Calculated properties

We ran r2SCAN on a neutral zinc-on-tin antisite in Mg3Zn2Sn [P4/mmm, tetragonal] (54-atom cell, μi = μi(pure element)) (remark: doubtful) and found that its formation energy E_f is 0.38 eV. We ran HSE06 on neutral oxygen in an interstitial position in Ac2PH2Br [P-3m1, trigonal] (24-atom cell, μi = μi(pure element)) (remark: doubtful: it includes the strain energy of another functional's geometry) and found that its formation energy E_f is -3.60 eV. When a neutral Ni vacancy in Rh2NiInC [P4/mmm] (30-atom cell, from the pure elements) is calculated with r2SCAN, the formation energy E_f is 0.42 eV. We ran r2SCAN+U on a neutral O vacancy in V2SiO5 [Fddd] (site 32h at 0.0 0.0 0.3, O-rich) and found that its formation energy E_f is 6.02 eV. We ran r2SCAN on a neutral gallium vacancy defect in Co2RuGa3 [P4/mmm, tetragonal] (Wyck. 2h, x/a = 0.5, y/b = 0.5, z/c = 0.17, Ga-rich chemical potentials) (remark: ends as Co on Ga's site beside a vacancy of Co) and found that its formation energy E_f is 1.45 eV. When a neutral scandium-on-rhodium antisite in ScRhCoIn [F-43m, cubic] (32-atom cell, μi = μi(pure element)) is calculated with r2SCAN+rVV10, the formation energy E_f is 1.76 eV. We ran BEEF-vdW on a neutral C vacancy (site 2 of 3) in Ti6C5F [C2/m] (36-atom cell, from the pure elements) (remark: doubtful: it includes the strain energy of another functional's geometry) and found that its formation energy E_f is 1.98 eV. We ran r2SCAN on a neutral boron vacancy defect in hexagonal titanium diboride (B-rich conditions) and found that its formation energy E_f is 3.40 eV. We ran r2SCAN on a neutral N vacancy (site 1 of 8) in HfTa2Nb5N8 [P1] (32-atom cell, from the pure elements) and found that its formation energy E_f is 3.03 eV. When a neutral Te vacancy in Sn2S3Te [P3m1] (24-atom cell, from the pure elements) is calculated with r2SCAN+D3(BJ), the formation energy E_f is 0.65 eV. When neutral hydrogen in an interstitial position in Sc6MnAs2 [P-62m, hexagonal] (27-atom cell, μi = μi(pure element)) is calculated with r2SCAN, the formation energy E_f is -0.68 eV. When a neutral niobium vacancy defect (next to 1 C and 5 N) in Nb3CN2 [Cmc2_1, orthorhombic] (24-atom cell, μi = μi(pure element)) is calculated with optB88-vdW (remark: doubtful: it includes the strain energy of another functional's geometry), the formation energy E_f is 2.90 eV. When a neutral barium vacancy defect in BaPtCuAl5 [Imm2, orthorhombic] (Ba-rich conditions) is calculated with r2SCAN, the formation energy E_f is 3.34 eV. When a neutral nitrogen-on-tin antisite in Fe2CoSnN [P4/mmm, tetragonal] (30-atom cell, μi = μi(pure element)) is calculated with SevenNet-l3i5 (machine-learned potential), the formation energy E_f is 1.94 eV. We ran r2SCAN on a neutral Zn vacancy (4-fold site) in Ba2PdZn3Ga4 [P-4m2] (30-atom cell, from the pure elements) and found that its formation energy E_f is 0.94 eV. We ran r2SCAN on a neutral Zr vacancy in ZrNb3O6 [R-3] (Zr-rich) and found that its formation energy E_f is 8.07 eV. We ran r2SCAN+rVV10 on a neutral selenium vacancy defect in ordered Cd0.5Zn0.5Te0.25Se0.75 [C2, monoclinic] (2b site (0, 0.74, 0.5), under Se-rich conditions) and found that its formation energy E_f is 3.12 eV. We ran SCAN+rVV10 on a neutral nitrogen vacancy defect in alpha-Y2NCl3 (24-atom cell, μi = μi(pure element)) (remark: doubtful: it includes the strain energy of another functional's geometry) and found that its formation energy E_f is 5.18 eV. We ran HSE06 on a neutral calcium self-interstitial in CaTi2Ir3 [P4/mmm, tetragonal] (54-atom cell, μi = μi(pure element)) (remark: doubtful: it includes the strain energy of another functional's geometry) and found that its formation energy E_f is 5.84 eV. When a neutral indium vacancy defect in Au9CuIn2 [P4/mmm, tetragonal] (24-atom cell, μi = μi(pure element)) is calculated with HSE06 (remark: doubtful: it includes the strain energy of another functional's geometry), the formation energy E_f is 0.83 eV. When a neutral gold self-interstitial in Ba2SrAu [P4/mmm, tetragonal] (32-atom cell, μi = μi(pure element)) is calculated with optB88-vdW (remark: doubtful: it includes the strain energy of another functional's geometry), the formation energy E_f is -1.86 eV. We ran GAM on a neutral nitrogen self-interstitial in Li4Ca3Si2N6 [C2/m, monoclinic] (30-atom cell, μi = μi(pure element)) (remark: doubtful: it includes the strain energy of another functional's geometry) and found that its formation energy E_f is 2.54 eV. We ran r2SCAN+rVV10 on a neutral Ge vacancy in PdGeS3 [C2/m] (Ge-rich) (remark: ends as S on Ge's site beside a vacancy of S) and found that its formation energy E_f is 3.46 eV. When a neutral Zr vacancy in ZrCuSn2 [P4/nmm] (Zr-rich) is calculated with r2SCAN, the formation energy E_f is 2.53 eV. We ran N12 on a neutral arsenic self-interstitial in In6GaAs6Sb [P1, triclinic] (28-atom cell, μi = μi(pure element)) (remark: doubtful) and found that its formation energy E_f is 2.23 eV. When a neutral scandium vacancy defect in orthorhombic Sr2ScGaO5 (Sc-rich conditions) is calculated with r2SCAN, the formation energy E_f is 12.88 eV. We ran PBEsol on a neutral Li-on-Ca antisite in LiCaCl3 [R3c] (40-atom cell, from the pure elements) and found that its formation energy E_f is 4.90 eV. We ran PET-OMat-S (machine-learned potential) on a neutral Mo vacancy (site 1 of 3) in TiMo3C2N2 [P3m1] (32-atom cell, from the pure elements) and found that its formation energy E_f is 4.43 eV. We ran AM05 on neutral copper in an interstitial position in InGa6P2As5 [Imm2, orthorhombic] (28-atom cell, μi = μi(pure element)) (remark: doubtful: it includes the strain energy of another functional's geometry) and found that its formation energy E_f is 2.15 eV. We ran r2SCAN on a neutral niobium vacancy defect in Li3BaNb4O12 [Im-3, cubic] (40-atom cell, μi = μi(pure element)) and found that its formation energy E_f is 12.79 eV. When a neutral rhodium vacancy defect in RhZnSb [F-43m, cubic] (24-atom cell, μi = μi(pure element)) is calculated with SevenNet-0 (machine-learned potential), the formation energy E_f is 1.18 eV. When a neutral titanium-on-tungsten antisite in Zr3TiWSi3 [P-6c2, hexagonal] (32-atom cell, μi = μi(pure element)) is calculated with OFR2 (remark: doubtful: it includes the strain energy of another functional's geometry), the formation energy E_f is -1.09 eV.